DFT results

DFT-r2SCAN run on Heusler Pd2MnAl [#225], (100) face, terminated by MnAl over 2 Pd finished: work function φ = 3.83 eV